DFT results

Cu3 Ni1 in Pm-3m, point defect Fe_i / r2SCAN (remark: with the framework broken) / binding energy of a single interstitial Fe atom: -3.97 eV